Computed values

With r2SCAN, we obtain for HoSeF (space group Pnma) an average self-force constant of Ho of 163 N/m, an average self-force constant of Se of 103 N/m and an average self-force constant of F of 112 N/m. Calculations on the (100) surface of Ga2TiO5 (space group Cmcm) (ending in Ga2TiO5 over Ga2TiO5) with r2SCAN yield an outward displacement of the outermost Ga atoms relative to the slab centre of -0.07 Å and an outward displacement of the outermost Ti atoms relative to the slab centre of -0.09 Å. With r2SCAN, we obtain for SrGe3 (space group I4/mmm) a hyperbolic window width of 0.22 eV and a mean interband ε″ (800–2500 nm) of 43. Calculations on a zirconium-on-lutetium substitution in Lu3AlO6 (space group Cmc21) (Wyckoff site 4a, (x, y, z) = (0, 0.1, 0), atomic chemical potentials minimizing the defect formation energy) with r2SCAN with HSE06 band edges (remark: further charges may be stable) yield a defect formation energy of the +1 charge state for EF at the valence band edge of -3.92 eV, a defect formation energy of the -1 charge state for EF at the valence band edge of 7.01 eV and a defect formation energy of the -2 charge state for EF at the valence band edge of 12.94 eV. With r2SCAN, we obtain for the (010) surface of La2Co2Rh3B4 (space group Fmmm) a surface energy of 1.74 J m⁻². With r2SCAN+rVV10 with HSE06 band edges, we obtain for the Ca2SiO4(100) (Pnma)/GeTe(110) (Fm-3m) heterointerface a valence-band edge of Ca2SiO4 above that of GeTe of -3.57 eV and a conduction-band edge of Ca2SiO4 above that of GeTe of 2.08 eV. Calculations on ordered V2Al0.5Ga0.5 (space group Cmmm) with LDA yield a formation energy from the elements of -0.20 eV/atom. Calculations on Rb2PaU2Se6 (space group C2/m) with r2SCAN+rVV10 yield a CBM effective mass of 0.85 m_e.